DFT results

r²SCAN+rVV10 gives LiAl<sub>5</sub>Sb<sub>4</sub>Te<sub>2</sub> (C2, no. 5) a volume of the unit cell of 701.0 Å³, a number of atoms in the cell of 24 and a volume per atom of 29.21 Å³.

PBEsol gives Cr<sub>2</sub>NiAg (P4/mmm, no. 123) a unit-cell volume of 50.96 Å³, a number of atoms in the cell of 4 and a volume per atom of 12.74 Å³.